We ran DFT (r2SCAN) on hexagonal BBiZr₂ (space group P6₃/mmc) and found that its real part of the relative permittivity at 633 nm is -3.4 and its imaginary dielectric function ε2(633 nm) is 21.

When Ag2BeGeO4 (space group I-4) is calculated with DFT (r2SCAN), the beryllium electric field gradient (Vzz) is 0.012 ×10²¹ V/m², the η of the EFG at Be is 0.00, the magnitude of CQ(Be) is 0.016 MHz, the highest zero-field quadrupole resonance frequency of the Be nuclei is 0.008 MHz, the germanium electric field gradient (Vzz) is 0.00 ×10²¹ V/m² and the oxygen electric field gradient (Vzz) is 7.69 ×10²¹ V/m².

When Sr3Fe2ScO9 (space group P-3m1) is calculated with hybrid DFT (HSE06), the largest absolute integrated magnetization in any Fe atomic sphere is 3.19 Bohr magnetons.

When orthorhombic NaP₂PtRb (space group Cmcm) is calculated with DFT (r2SCAN), the average Bader charge of Rb is 0.77 e, the average Bader charge of Na is 0.84 e, the average Bader charge of Pt is -0.49 e and the average Bader charge of P is -0.56 e.

We ran DFT (r2SCAN) on monoclinic GaO₅SrTa (space group C2/c) and found that its electron band mass is 0.73 mₑ.

When electrons in CdAl4As4Se (space group R3m) is calculated with HSE06 + SOC, the Seebeck coefficient (1e+18 cm⁻³ doping, 300 K) is -471 uV/K, the Seebeck coefficient (1e+19 cm⁻³ doping, 300 K) is -277 uV/K, the Seebeck coefficient (1e+20 cm⁻³ doping, 300 K) is -110 uV/K and the Seebeck coefficient (1e+21 cm⁻³ doping, 300 K) is -24 uV/K.

We ran r2SCAN+rVV10 on YOAt (space group P4/nmm) and found that its per-atom electron population of the occupied Y(4d) states is 1.3, its yttrium 4d band centre (filled states only, valence band top at zero) is -3.48 eV, its per-atom electron population of the occupied O(2p) states is 4.9, its oxygen 2p band centre (filled states only, valence band top at zero) is -3.52 eV, its per-atom electron population of the occupied At(6p) states is 5.3 and its astatine 6p band centre (filled states only, valence band top at zero) is -1.75 eV.

When orthorhombic AlTi₅ (space group Cmmm) is calculated with DFT (r2SCAN), the PDOS(EF) of titanium 3d orbitals per eV per atom of Ti is 0.85 and the PDOS(EF) of aluminum 3p orbitals per eV per atom of Al is 0.18.